{"compound": "barium yttrium oxide", "space_group": "Pnma, orthorhombic", "system": "missing O atom, Wyckoff 4c, x = 0.07, y = 0.25, z = 0.57", "method": "DD-RSH-CAM", "remark": "further charges may be stable", "zero phonon line (hole capture at charge +1) [eV]": 3.96, "relaxation energy (hole capture at charge +1) [eV]": 0.96, "mean phonon energy (hole capture at charge +1) [meV]": 49, "lower bound on the Huang Rhys factor (hole capture at charge +1)": 19.7, "classical barrier to nonradiative capture (hole capture at charge +1) [eV]": 2.34, "emission peak if radiative (hole capture at charge +1) [eV]": 3.00}
{"compound": "half-Heusler TiPtGe", "system": "missing Ge atom", "method": "r2SCAN with HSE06 band edges", "remark": "further charges may be stable", "zero phonon line (hole capture at charge -2) [eV]": 0.93, "relaxation energy (hole capture at charge -2) [eV]": 0.06, "emission peak if radiative (hole capture at charge -2) [eV]": 0.88, "emission width at 300 K (hole capture at charge -2) [eV]": 0.13}
{"compound": "ε-Ag2V4O11", "space_group": "C2/m", "system": "interstitial O", "method": "r2SCAN with HSE06 band edges", "remark": "further charges may be stable", "zero phonon line (hole capture at charge 0) [eV]": 1.02, "relaxation energy (hole capture at charge 0) [eV]": 0.56, "classical barrier to nonradiative capture (hole capture at charge 0) [eV]": 0.10, "emission peak if radiative (hole capture at charge 0) [eV]": 0.47}
{"compound": "Zn2AlO2N", "space_group": "Cmc21", "system": "N vacancy", "method": "r2SCAN with HSE06 band edges", "remark": "further charges may be stable", "zero phonon line (electron capture at charge +3) [eV]": 2.20, "relaxation energy (electron capture at charge +3) [eV]": 1.05, "mean phonon energy (electron capture at charge +3) [meV]": 33, "lower bound on the Huang Rhys factor (electron capture at charge +3)": 31.6, "classical barrier to nonradiative capture (electron capture at charge +3) [eV]": 0.31, "emission peak if radiative (electron capture at charge +3) [eV]": 1.15}
{"compound": "CdI2-type nickel dioxide", "system": "vanadium-for-Ni substitution", "method": "r2SCAN+rVV10 with HSE06 band edges", "remark": "further charges may be stable", "zero phonon line (hole capture at charge 0) [eV]": 1.63, "relaxation energy (hole capture at charge 0) [eV]": 0.12, "emission peak if radiative (hole capture at charge 0) [eV]": 1.52, "emission width at 300 K (hole capture at charge 0) [eV]": 0.18}
{"compound": "beta-silicon nitride", "space_group": "P6_3/m, hexagonal", "system": "C-for-Si substitution", "method": "r2SCAN with HSE06 band edges", "zero phonon line (hole capture at charge -1) [eV]": 4.22, "relaxation energy (hole capture at charge -1) [eV]": 1.43, "mean phonon energy (hole capture at charge -1) [meV]": 66, "lower bound on the Huang Rhys factor (hole capture at charge -1)": 21.6, "classical barrier to nonradiative capture (hole capture at charge -1) [eV]": 1.36, "emission peak if radiative (hole capture at charge -1) [eV]": 2.79}
{"compound": "Mg2Ti3O8", "space_group": "P6_3mc, hexagonal", "system": "Mg-on-Ti antisite defect", "method": "r2SCAN with HSE06 band edges", "remark": "further charges may be stable", "zero phonon line (electron capture at charge -1) [eV]": 2.72, "relaxation energy (electron capture at charge -1) [eV]": 1.37, "mean phonon energy (electron capture at charge -1) [meV]": 57, "lower bound on the Huang Rhys factor (electron capture at charge -1)": 24.2, "classical barrier to nonradiative capture (electron capture at charge -1) [eV]": 0.33, "emission peak if radiative (electron capture at charge -1) [eV]": 1.35}
{"compound": "ordered GaSb0.5As0.5", "space_group": "I-42d, tetragonal", "system": "O-for-As substitution", "method": "r2SCAN+rVV10 with HSE06 band edges", "zero phonon line (electron capture at charge +1) [eV]": 0.60, "relaxation energy (electron capture at charge +1) [eV]": 0.06, "emission peak if radiative (electron capture at charge +1) [eV]": 0.54, "emission width at 300 K (electron capture at charge +1) [eV]": 0.13}
{"compound": "AgAlSiSe4", "space_group": "I-4, tetragonal", "system": "missing Si atom", "method": "r2SCAN+rVV10 with HSE06 band edges", "remark": "further charges may be stable", "zero phonon line (electron capture at charge 0) [eV]": 1.72, "relaxation energy (electron capture at charge 0) [eV]": 0.90, "mean phonon energy (electron capture at charge 0) [meV]": 17, "lower bound on the Huang Rhys factor (electron capture at charge 0)": 52.4, "classical barrier to nonradiative capture (electron capture at charge 0) [eV]": 0.19, "emission peak if radiative (electron capture at charge 0) [eV]": 0.82}
{"compound": "YBO2Se", "space_group": "Cmc2_1, orthorhombic", "system": "missing O atom, crystallographic site 4a located at 0, 0.03, 0.08", "method": "r2SCAN with HSE06 band edges", "zero phonon line (hole capture at charge -1) [eV]": 3.09, "relaxation energy (hole capture at charge -1) [eV]": 0.85, "mean phonon energy (hole capture at charge -1) [meV]": 126, "classical barrier to nonradiative capture (hole capture at charge -1) [eV]": 1.47, "emission peak if radiative (hole capture at charge -1) [eV]": 2.24, "emission width at 300 K (hole capture at charge -1) [eV]": 0.78}
{"compound": "ordered Ga0.875Al0.125Sb", "space_group": "F-43m, cubic", "system": "Sb interstitial", "method": "r2SCAN+rVV10 with HSE06 band edges", "zero phonon line (hole capture at charge -1) [eV]": 0.69, "relaxation energy (hole capture at charge -1) [eV]": 0.11, "mean phonon energy (hole capture at charge -1) [meV]": 21, "lower bound on the Huang Rhys factor (hole capture at charge -1)": 5.3, "classical barrier to nonradiative capture (hole capture at charge -1) [eV]": 0.76, "emission peak if radiative (hole capture at charge -1) [eV]": 0.58}
{"compound": "Ga7BN8", "space_group": "Cm, monoclinic", "system": "Ga interstitial", "method": "HSE06", "remark": "further charges may be stable", "zero phonon line (hole capture at charge +2) [eV]": 2.69, "relaxation energy (hole capture at charge +2) [eV]": 1.31, "mean phonon energy (hole capture at charge +2) [meV]": 87, "lower bound on the Huang Rhys factor (hole capture at charge +2)": 15.0, "classical barrier to nonradiative capture (hole capture at charge +2) [eV]": 0.37, "emission peak if radiative (hole capture at charge +2) [eV]": 1.38}
{"compound": "Cu2CdGeTe2Se2", "space_group": "C2, monoclinic", "system": "Sb-for-Ge substitution", "method": "r2SCAN+rVV10 with HSE06 band edges", "zero phonon line (hole capture at charge 0) [eV]": 0.50, "relaxation energy (hole capture at charge 0) [eV]": 0.13, "mean phonon energy (hole capture at charge 0) [meV]": 12, "lower bound on the Huang Rhys factor (hole capture at charge 0)": 11.0, "classical barrier to nonradiative capture (hole capture at charge 0) [eV]": 0.25, "emission peak if radiative (hole capture at charge 0) [eV]": 0.37}
{"compound": "ordered Cd0.5Zn0.5Te", "space_group": "Cm, monoclinic", "system": "Cd interstitial", "method": "r2SCAN+rVV10 with HSE06 band edges", "zero phonon line (hole capture at charge +1) [eV]": 1.06, "relaxation energy (hole capture at charge +1) [eV]": 0.28, "mean phonon energy (hole capture at charge +1) [meV]": 17, "lower bound on the Huang Rhys factor (hole capture at charge +1)": 17.0, "classical barrier to nonradiative capture (hole capture at charge +1) [eV]": 0.52, "emission peak if radiative (hole capture at charge +1) [eV]": 0.77}
{"compound": "YScO2Se", "space_group": "P2_1/m, monoclinic", "system": "O-on-Se antisite defect", "method": "r2SCAN with HSE06 band edges", "zero phonon line (hole capture at charge -1) [eV]": 2.83, "relaxation energy (hole capture at charge -1) [eV]": 0.65, "mean phonon energy (hole capture at charge -1) [meV]": 45, "lower bound on the Huang Rhys factor (hole capture at charge -1)": 14.4, "classical barrier to nonradiative capture (hole capture at charge -1) [eV]": 1.85, "emission peak if radiative (hole capture at charge -1) [eV]": 2.19}
{"compound": "ordered In0.75Al0.25Sb", "space_group": "I-42m, tetragonal", "system": "Sb interstitial", "method": "r2SCAN+rVV10 with HSE06 band edges", "zero phonon line (hole capture at charge 0) [eV]": 0.50, "relaxation energy (hole capture at charge 0) [eV]": 0.33}
{"compound": "monoclinic wolframite scandium niobate", "system": "Cl-for-O substitution, 4g site at (0.24, 0.11, 0.59)", "method": "r2SCAN with HSE06 band edges", "zero phonon line (hole capture at charge 0) [eV]": 4.11, "relaxation energy (hole capture at charge 0) [eV]": 0.81, "mean phonon energy (hole capture at charge 0) [meV]": 77, "lower bound on the Huang Rhys factor (hole capture at charge 0)": 10.5, "classical barrier to nonradiative capture (hole capture at charge 0) [eV]": 3.35, "emission peak if radiative (hole capture at charge 0) [eV]": 3.30}
{"compound": "delafossite copper aluminum oxide", "space_group": "R-3m, rhombohedral", "system": "Mn-for-Cu substitution", "method": "r2SCAN with HSE06 band edges", "zero phonon line (hole capture at charge 0) [eV]": 1.99, "relaxation energy (hole capture at charge 0) [eV]": 0.27, "mean phonon energy (hole capture at charge 0) [meV]": 68, "emission peak if radiative (hole capture at charge 0) [eV]": 1.73}
{"compound": "monoclinic lanthanum tantalate", "space_group": "P2_1/c, monoclinic", "system": "missing Ta atom", "method": "r2SCAN with HSE06 band edges", "remark": "further charges may be stable", "zero phonon line (electron capture at charge -1) [eV]": 2.81}
{"compound": "strontium hafnate", "space_group": "Pnma, orthorhombic", "system": "Li-for-Sr substitution", "method": "r2SCAN with HSE06 band edges", "zero phonon line (electron capture at charge 0) [eV]": 4.95, "relaxation energy (electron capture at charge 0) [eV]": 1.15, "mean phonon energy (electron capture at charge 0) [meV]": 50, "lower bound on the Huang Rhys factor (electron capture at charge 0)": 22.9, "classical barrier to nonradiative capture (electron capture at charge 0) [eV]": 3.16, "emission peak if radiative (electron capture at charge 0) [eV]": 3.80}
{"compound": "Mg2CdTe3", "space_group": "Cc, monoclinic", "system": "Cd-on-Te antisite defect, crystallographic site 4a located at 0.37, 0.09, 0.12", "method": "r2SCAN+rVV10 with HSE06 band edges", "zero phonon line (electron capture at charge +1) [eV]": 1.46, "relaxation energy (electron capture at charge +1) [eV]": 0.97, "mean phonon energy (electron capture at charge +1) [meV]": 11, "lower bound on the Huang Rhys factor (electron capture at charge +1)": 92.2, "classical barrier to nonradiative capture (electron capture at charge +1) [eV]": 0.06}
{"compound": "BaLa2ZnS5", "space_group": "I4/mcm, tetragonal", "system": "Zr-for-La substitution", "method": "r2SCAN with HSE06 band edges", "zero phonon line (hole capture at charge 0) [eV]": 1.65, "relaxation energy (hole capture at charge 0) [eV]": 0.43, "mean phonon energy (hole capture at charge 0) [meV]": 29, "lower bound on the Huang Rhys factor (hole capture at charge 0)": 15.2, "classical barrier to nonradiative capture (hole capture at charge 0) [eV]": 0.85, "emission peak if radiative (hole capture at charge 0) [eV]": 1.22}
{"compound": "Sr6ScAl(BO3)6", "space_group": "R-3, rhombohedral", "system": "Be-for-B substitution", "method": "r2SCAN with HSE06 band edges", "zero phonon line (electron capture at charge 0) [eV]": 5.54, "relaxation energy (electron capture at charge 0) [eV]": 1.02, "mean phonon energy (electron capture at charge 0) [meV]": 67, "lower bound on the Huang Rhys factor (electron capture at charge 0)": 15.2, "classical barrier to nonradiative capture (electron capture at charge 0) [eV]": 5.02, "emission peak if radiative (electron capture at charge 0) [eV]": 4.52}
{"compound": "Bi2S6O21", "space_group": "P-1, triclinic", "system": "Cu interstitial defect", "method": "r2SCAN+rVV10 with HSE06 band edges", "remark": "further charges may be stable", "zero phonon line (hole capture at charge -1) [eV]": 3.03, "relaxation energy (hole capture at charge -1) [eV]": 1.23, "mean phonon energy (hole capture at charge -1) [meV]": 55, "classical barrier to nonradiative capture (hole capture at charge -1) [eV]": 0.66, "emission peak if radiative (hole capture at charge -1) [eV]": 1.80, "emission width at 300 K (hole capture at charge -1) [eV]": 0.69}